- tetragonal AgMgSc2 [P4/mmm]: DFT (r2SCAN) ΔEf -0.14 eV atom⁻¹
- holmium(10-10) [P63/mmc] deposited on iron platinum (100) [P4/mmm]: r2SCAN+rVV10 ideal work of separation (W_sep) 5.02 J/m², shortest nearest-neighbor distance across the interface 2.80 Å, Φ(Ho) − Φ(FePt) -1.23 eV
- tetragonal Ni15HfSb4 [P4/mmm]: DFT (r2SCAN) magnetisation μ0M 0.044 T, P(EF) 16 %
- (111)-oriented cubic Mg3GeN surface [Pm-3m], top layer half a plane of N, then Mg3Ge: DFT (r2SCAN) γ_surf 1.09 J/m²
- rhombohedral CuCo4Ti3 [R-3m]: DFT (r2SCAN) average screening contribution to the Co 2p3/2 shift -0.18 eV
- orthorhombic Pd4Mn3Mg [Fmmm]: DFT (r2SCAN) ρλ along the worst axis 37.7 ×10⁻¹⁶ Ω m²
- V3C2N [C2/m]: SOGGA11 calculated band gap Eg 0.00 eV
- orthorhombic Au2Pt2Sr5 [Cmce]: DFT (r2SCAN) plasma frequency ωp 2.09 eV, root-mean-square Fermi velocity 3.34 ×10⁵ m/s, bulk resistivity × electron mean free path 41.6 ×10⁻¹⁶ Ω m², lowest plasma frequency ωp 2.03 eV, largest intraband plasma frequency 2.20 eV, electrical resistivity times electron mean free path (ρ·λ) for transport along the best axis 39.8 ×10⁻¹⁶ Ω m²